First-principles data

1. IrTe (P63/mmc), compare: mixture: LDA against the same mixture LDA energy relative to the mixture of competing phases 311 meV atom⁻¹
2. BaMo3Te3 (P63/m, hexagonal), compare: mixture: LDA against the same mixture LDA energy relative to the mixture of competing phases 38 meV atom⁻¹
3. CuPdPtS3 (Imm2, orthorhombic), compare: mixture: LDA against the same mixture LDA energy relative to the mixture of competing phases 31 meV atom⁻¹
4. Zr2CuSb3 (P-4m2), compare: mixture: LDA against the same mixture LDA energy relative to the mixture of competing phases 72 meV atom⁻¹
5. Ti3O4 (I4/mmm), compare: mixture: LDA against the same mixture LDA energy relative to the mixture of competing phases -6 meV atom⁻¹
6. dilithium nickel tetrafluoride (I4/mmm, tetragonal), compare: mixture: LDA against the same mixture LDA energy relative to the mixture of competing phases 30 meV atom⁻¹
7. α-yttrium dicarbide, compare: mixture: LDA against the same mixture LDA energy relative to the mixture of competing phases 78 meV atom⁻¹
8. 211 MAX phase Nb2AlC, compare: mixture: LDA against the same mixture LDA energy relative to the mixture of competing phases -21 meV atom⁻¹